First-principles data

At the r2SCAN+rVV10 level, C₂₀H₂₀MnN₂O₈ (P-1, triclinic) shows a bandgap pressure coefficient α_P of -128 meV/GPa, a calculated hydrostatic deformation potential of the gap (dE_g/dlnV) of 2.48 eV, a calculated direct band gap deformation potential ∂E_g,dir/∂ln V of 2.39 eV, a d ln μ/d ln V of the magnetic moment μ of 0.00 and a bulk modulus (K) of 19.4 GPa.
At the r2SCAN level, ScNiP (Pnma, orthorhombic) shows a worst-axis ρ_0λ of 439 ×10⁻¹⁶ Ω m².
At the r2SCAN level, NiCu4 (P42/m) (at 4 GPa) shows a ΔV/V_0 of -2.145 %.
At the r2SCAN+rVV10 level, Ca₂GeBr₆ (P-31m, trigonal) shows a hole effective mass m_h* in the (001) plane of 1.8 m₀ and a c-axis hole mass m_h,c of 1.0 m₀.
According to r2SCAN, PdPt₁₂Sn₃ (P4/mmm, tetragonal) has a Sn 5p electron count per atom (filled states) of 2.5 and a DOS-weighted average of E − E_F over occupied Sn 5p states of -5.35 eV.
According to HSE06, Rb3OBr (Pnma) has a calculated E_g^dir of 2.52 eV and a calculated SOC-corrected band gap of 2.38 eV.
At the r2SCAN+U level, Pb₃Fe₄O₉ (R-3, rhombohedral) shows a modulus of rigidity of 29 GPa and an E-modulus of 78 GPa.
According to r2SCAN+rVV10, CuSc₂TeO₆ (P-1, triclinic) has a magnetization M of 0.00 μ_B/atom.
According to r2SCAN shifted to the HSE06 gap, Cu₃MoO₃F₃ (R3, rhombohedral) has a calculated absorption threshold measured from the band-gap energy of 0.03 eV, a direct-transition absorption onset at α = 10 × 10⁴ cm⁻¹ of 2.15 eV, an absorption coefficient at 589 nm from direct transitions of 6.4 per μm and a η_max of an ideal 0.5 μm thick solar cell (direct transitions only) of 23.9 %.
At the r2SCAN+rVV10 level, BiTi₈O₇(010) with a Cu(111) overlayer shows a W_sep of 2.13 J m-2, a shortest interfacial contact distance of 2.54 Å and a contact potential difference Φ(Cu) − Φ(BiTi₈O₇) of 1.60 eV.
According to r2SCAN, AgMoTeO₆ (P-31c, trigonal) has a Bader volume averaged over Ag sites of 18.9 Å^3, a Bader volume averaged over Mo sites of 9.6 Å^3, a Bader volume averaged over Te sites of 9.2 Å^3 and a Bader volume averaged over O sites of 13.9 Å^3.
At the r2SCAN+rVV10 level, Y₅Zn₂Te₂ (Cmce, orthorhombic) shows a 11 component of the elastic stiffness tensor in Voigt notation of 114 GPa, a 12 component of the elastic stiffness tensor in Voigt notation of 39.4 GPa, a 13 component of the elastic stiffness tensor in Voigt notation of 36.6 GPa, a 22 component of the elastic stiffness tensor in Voigt notation of 113 GPa, a 23 component of the elastic stiffness tensor in Voigt notation of 43.0 GPa and a 33 component of the elastic stiffness tensor in Voigt notation of 99.2 GPa.
At the r2SCAN level, Ti2RuGe2 (P4/mbm) shows an average volume per atom of 15.4 A^3/atom.
At the r2SCAN level, YMnGa (Pnma) shows a magnetization M of 0.00 μ_B/atom.
According to r2SCAN, LaNi₂In₅ (Immm, orthorhombic) has an interband ε_2 at 0.5 eV of 37, an interband ε_2 at 0.75 eV of 39, an interband ε_2 at 1 eV of 32, an interband ε_2 at 1.25 eV of 29, an interband ε_2 at 1.5 eV of 27 and an interband ε_2 at 2 eV of 20.
At the r2SCAN+rVV10 level, ZnGaInOx glass (Zn:Ga:In = 79:13:8) (remark: a learned potential made the glass) shows a c_v (harmonic, 500 K) of 0.548 J g⁻¹ K⁻¹ and a c_v (harmonic, 600 K) of 0.562 J g⁻¹ K⁻¹.
According to r2SCAN, Ca2MgScAlSiS8 (P21/m) has a magnetization M of 0.00 μ_B/atom.
According to r2SCAN, ordered YNi₂As₁.₅P₀.₅ (P-4m2, tetragonal) has a worst-axis ρ_0λ of 35.2 ×10⁻¹⁶ Ω m².
According to r2SCAN, BaCr₄O₆ (P4/mmm, tetragonal) has a ρ_calc of 5.89 g/cm3, a signed distance to the hull of all other phases (positive above) of 167 meV per atom, a cohesive energy (E_coh) of 5.25 eV atom⁻¹ and a N(E_F) of 0.47 per eV per atom.
At the r2SCAN level, Ga₂WN₄ (I-42d, tetragonal) shows an average volume per atom of 12.5 A^3/atom.
According to HISS, LaNiO₆I (P312, trigonal) has a c44 of 66.84 GPa, a maximum local spin moment of 1.766 μB, a VRH Poisson's ratio of 0.317, a polycrystalline P-wave velocity of 6.153 km/s, an aggregate shear-wave velocity V_S of 3.183 km/s and a Debye temperature Θ_D from the average sound velocity of 448.1 K.
At the Boltzmann equation in the hybrid HSE06, with Zn's mass set to 24.3 level, ordered Mg₀.₇₅Zn₀.₂₅Te (I-42m, tetragonal) (temperature: 300, grain: 20, mass of: Zn, mass: 24.3) shows a HSE06 mean phonon thermal conductivity κ_ph from the Boltzmann transport equation for 20 nm grains at room temperature with the mass of one atomic species altered of 2.48 W/m-K.
At the r2SCAN level, ordered BeTe₀.₇₅Se₀.₂₅ (P-4m2, tetragonal) (at 600 K) shows a lattice thermal conductivity of 18 W/m-K, a lattice thermal conductivity without isotope scattering of 21 W/m-K, a lattice thermal conductivity at a grain size of 100 nm of 10 W/m-K, a lattice thermal diffusivity of 9.7 mm²/s, a heat capacity at constant volume (C_v) of 1.85 MJ/(m³ K) and a heat-capacity-weighted anharmonic phonon linewidth as a percentage of frequency of 1.1.
At the r2SCAN level, Am₄Cm₆O₁₉ (Cm, monoclinic) shows an Am-site μ_spin magnitude (incl. SOC) of 4.43 μB and a net μ_spin (SOC) of 56.31 μB per formula unit.